Computed values

KSbBr2F2 (P2/c) by r2SCAN+rVV10 -> magnetic moment 0.00 μB per formula unit
Ni8Zn2As (Immm) by r2SCAN meta-GGA -> magnetic moment 0.00 μB/formula unit
Y2VPt3Si4 (P-4m2) by r2SCAN meta-GGA -> total magnetic moment 0.00 μB per formula unit
Co2NiSn (P4/mmm) by PBEsol+SOC (remark: another spin order may be lower) -> total magnetic moment 2.11 μB/formula unit
TlBiO2 (C2/c) by r2SCAN+rVV10 -> net magnetic moment 0.00 μB/formula unit
CoNiSi2 (P21/m) by r2SCAN+rVV10 -> total magnetic moment per formula unit 0.49 μB
TlZnPS4 (I222) by r2SCAN+rVV10 -> net moment per formula unit 0.00 μB
DyMo2Ga4 (I4/mmm) by r2SCAN meta-GGA (remark: 4f moments left out) -> total spin moment per formula unit 0.00 μB